* BaPdPuSe3 (Cmcm): r2SCAN+rVV10 formation energy per atom -1.69 eV per atom
* trinickel silicide (Ni3Si) (Pm-3m): r2SCAN shear modulus 117 GPa, modulus of elasticity in tension 303 GPa, Poisson's coefficient ν 0.29, calculated density 8.15 g/cm³, K 241 GPa, universal anisotropy factor AU 0.48; vs experiment: Young's modulus = 139.3 GPa, density = 7.91 g/cm³ (X-ray)